First-principles data

1. PtInPb (P4/nmm): vdW-DF-cx density of states within about 0.2 eV of the Fermi energy 0.369 states/eV per atom
2. I4/mcm TlInTe2(110) on Pnma CaH2(001): r2SCAN+rVV10 W<sub>sep</sub> 0.46 J/m^2, shortest interatomic distance across the interface 2.47 Å, interface dipole potential step ΔV 0.47 eV
3. CrBr2 (P42/mnm), (001) surface, 9.4 Å film: DFT-r2SCAN total magnetic moment per atom 1.33 μ_B/atom
4. monoclinic Cu<sub>2</sub>PbSTeSe (No. 4): PET-MAD-S 1.6 (machine-learned potential) lowest ω<sub>opt</sub>(Γ) (< 0 if imaginary) 20.07 cm^-1